{"compound": "FeCoCuPb", "space_group": "No. 216", "method": "EAM (force field)", "volume of the conventional unit cell (16 atoms) [Å³]": 252.7}
{"compound": "cubic double perovskite Ba₂BiTaO₆", "method": "PET-MAD-S 1.6 (machine-learned potential)", "volume of the conventional unit cell (Z = 4) [Å³]": 635.5, "volume per atom [Å³]": 15.89}
{"compound": "TiWCo₆", "space_group": "No. 123", "method": "EAM (force field)", "volume of the conventional unit cell [Å³]": 99.90, "number of atoms in the cell": 8, "volume per atom [Å³]": 12.49}
{"compound": "SrAl₂O₄ (strontium aluminate)", "space_group": "No. 97", "method": "r2SCAN", "volume of the conventional unit cell [Å³]": 193.1, "number of formula units Z": 2}
{"compound": "La2HfZrTa2O12", "space_group": "Pc", "method": "r2SCAN", "volume of the conventional unit cell [Å³]": 483.8, "number of atoms in the cell": 36, "volume per atom [Å³]": 13.44}
{"compound": "AgS", "space_group": "Cmcm", "method": "PBE", "volume of the conventional unit cell (Z = 12) [Å³]": 540.7}
{"compound": "Mg₁₅Eu₄Cu₄Al", "space_group": "No. 65", "method": "PBE+U", "volume of the conventional unit cell [Å³]": 1142, "number of formula units Z": 2, "volume per atom [Å³]": 23.80}
{"compound": "WReS3Se", "space_group": "P3m1", "method": "PBE+D3(BJ)", "volume of the conventional unit cell [Å³]": 108.1, "number of formula units Z": 1}
{"compound": "AgCuCdSnSe₄", "space_group": "No. 82", "method": "r2SCAN", "volume of the conventional unit cell (16 atoms) [Å³]": 419.2}
{"compound": "MgZnO₂", "space_group": "No. 187", "method": "PBEsol", "volume of the conventional unit cell [Å³]": 44.70, "number of formula units Z": 1, "volume per atom [Å³]": 11.17}
{"compound": "LiCuS", "space_group": "No. 216", "method": "PET-OMat-S (machine-learned potential)", "volume of the conventional unit cell (12 atoms) [Å³]": 170.9}
{"compound": "ordered W₀.₅Mo₀.₅Se₁.₅Te₀.₅", "space_group": "No. 156", "method": "PBE+D3(BJ)", "volume of the conventional unit cell [Å³]": 250.2, "number of atoms in the cell": 12}